PBEsol+DMFT gives CdRhNiPb (space group F-43m) a Sommerfeld coefficient γ of 8.860 mJ/(mol K²).
PBEsol+DMFT gives orthorhombic V2CSi (space group No. 31) a Sommerfeld coefficient γ of 5.924 mJ/(mol K²).